strontium silver arsenide (SrAgAs) [#194] / rev-vdW-DF2 / heat of formation -0.83 eV/atom